DFT results

With r²SCAN shifted to the HSE06 gap, we obtain for Rh2 S3 (space group R-3, #148) a computed onset above band gap of 0.26 eV, an onset of direct absorption at 10 per μm of 1.28 eV, a direct absorption at 589 nm of 46 per μm and an efficiency of an ideal solar cell 0.5 μm thick by direct absorption of 20.2 %.
With r²SCAN+rVV10 shifted to the HSE06 gap, we obtain for Sb2 Se6 Tl3 Tm1 (space group C2/m, #12) (remark: 4f levels left out) a computed onset above band gap of 0.52 eV, an onset of direct absorption at 10 per μm of 1.88 eV, a direct absorption at 589 nm of 18 per μm and an efficiency of an ideal solar cell 0.5 μm thick by direct absorption of 19.3 %.
With r²SCAN shifted to the HSE06 gap, we obtain for K2 N1 Na1 O3 (space group I4cm, #108) a computed onset above band gap of 0.04 eV, an onset of direct absorption at 10 per μm of 1.89 eV, a direct absorption at 589 nm of 13 per μm and an efficiency of an ideal solar cell 0.5 μm thick by direct absorption of 20.9 %.
With r²SCAN shifted to the HSE06 gap, we obtain for Cu2 Ge1 S3 Te1 Zn1 (space group Cm, #8) a computed onset above band gap of 0.14 eV, an onset of direct absorption at 10 per μm of 2.16 eV, a direct absorption at 589 nm of 9.3 per μm and an efficiency of an ideal solar cell 0.5 μm thick by direct absorption of 29.4 %.
With r²SCAN shifted to the HSE06 gap, we obtain for Be3 Er1 P3 (space group R-3, #148) (remark: 4f levels left out) a computed onset above band gap of 0.92 eV, an onset of direct absorption at 10 per μm of 2.29 eV, a direct absorption at 589 nm of 6.3 per μm and an efficiency of an ideal solar cell 0.5 μm thick by direct absorption of 10.9 %.
Calculations on Cu3 P2 Rb3 (space group R-3m, #166) with r²SCAN+rVV10 shifted to the HSE06 gap yield a computed onset above band gap of 0.26 eV, an onset of direct absorption at 10 per μm of 2.55 eV, a direct absorption at 589 nm of 0.00 per μm and an efficiency of an ideal solar cell 0.5 μm thick by direct absorption of 16.2 %.
With r²SCAN+rVV10 shifted to the HSE06 gap, we obtain for N2 Po3 Sr6 (space group I4/mmm, #139) a computed onset above band gap of 0.19 eV, an onset of direct absorption at 10 per μm of 2.88 eV, a direct absorption at 589 nm of 7.4 per μm and an efficiency of an ideal solar cell 0.5 μm thick by direct absorption of 28.3 %.
With r²SCAN+rVV10 shifted to the HSE06 gap, we obtain for Br1 Cl5 Rb2 Ru1 (space group I4mm, #107) a computed onset above band gap of 0.10 eV, an onset of direct absorption at 10 per μm of 1.92 eV, a direct absorption at 589 nm of 1.3 per μm and an efficiency of an ideal solar cell 0.5 μm thick by direct absorption of 19.1 %.
Calculations on Cm4VO4Se4 (space group C2/m) with r²SCAN shifted to the HSE06 gap yield a computed onset above band gap of 0.07 eV, an onset of direct absorption at 10 per μm of 2.01 eV, a direct absorption at 589 nm of 7.4 per μm and an efficiency of an ideal solar cell 0.5 μm thick by direct absorption of 24.1 %.
Calculations on ordered Ba₀.₂₅Sr₀.₅Ca₀.₂₅Te (space group P2/m, #10) with r²SCAN+rVV10 shifted to the HSE06 gap yield a computed onset above band gap of 0.60 eV, an onset of direct absorption at 10 per μm of 3.17 eV, a direct absorption at 589 nm of 0.00 per μm and an efficiency of an ideal solar cell 0.5 μm thick by direct absorption of 5.5 %.
With r²SCAN shifted to the HSE06 gap, we obtain for Au3 P7 Sn1 (space group P2₁/m, #11) a computed onset above band gap of 0.59 eV, an onset of direct absorption at 10 per μm of 1.65 eV, a direct absorption at 589 nm of 39 per μm and an efficiency of an ideal solar cell 0.5 μm thick by direct absorption of 9.1 %.
With r²SCAN shifted to the HSE06 gap with spin–orbit coupling, we obtain for As1 Bi1 O3 (space group P2₁/m, #11) a computed onset above band gap of 1.11 eV, an onset of direct absorption at 10 per μm of 3.74 eV, a direct absorption at 589 nm of 0.00 per μm and an efficiency of an ideal solar cell 0.5 μm thick by direct absorption of 1.0 %.
Calculations on Be1 Cs1 Pa1 S4 (space group P2₁/m, #11) with r²SCAN+rVV10 shifted to the HSE06 gap yield a computed onset above band gap of 0.01 eV, an onset of direct absorption at 10 per μm of 2.51 eV, a direct absorption at 589 nm of 3.1 per μm and an efficiency of an ideal solar cell 0.5 μm thick by direct absorption of 21.4 %.
Calculations on Na2CrVSe4 (space group P2/m) with r²SCAN shifted to the HSE06 gap yield a computed onset above band gap of 0.01 eV, an onset of direct absorption at 10 per μm of 1.15 eV, a direct absorption at 589 nm of 7.5 per μm and an efficiency of an ideal solar cell 0.5 μm thick by direct absorption of 31.7 %.
Calculations on Sm2DyYN4 (space group P2/m) with r²SCAN shifted to the HSE06 gap (remark: 4f levels left out) yield a computed onset above band gap of 0.23 eV, an onset of direct absorption at 10 per μm of 1.15 eV, a direct absorption at 589 nm of 22 per μm and an efficiency of an ideal solar cell 0.5 μm thick by direct absorption of 22.0 %.
Calculations on Cr2 O7 Sr2 (space group C2/m, #12) with r²SCAN+U shifted to the HSE06 gap yield a computed onset above band gap of 0.10 eV, an onset of direct absorption at 10 per μm of 2.39 eV and a direct absorption at 589 nm of 0.00 per μm.